Calculated properties

At the DFT (PBE) level, Nb₆SiB₃ (space group Amm2) shows a ρ of 7.56 g/cc, a ΔE vs. competing phases of 59 meV/atom, an atomisation energy per atom of 7.16 eV/atom and an electronic DOS g(E_F) of 0.33 per eV per atom.